Computed values

tetragonal BaS3 (P-421m), (110)-plane biaxial strain: -1% by DFT-PBEsol => lattice strain Δd/d_0 of the (110) planes 0.429 %
zinc-blende GaSb (F-43m), -0.75% biaxial strain in the (110) plane by DFT-PBEsol (remark: doubtful) => lattice strain Δd/d_0 of the (110) planes 0.259 %
GeSi3 (P-4m2), +2.4% biaxial strain in the (110) plane by DFT-r2SCAN => lattice strain Δd/d_0 of the (110) planes -1.734 %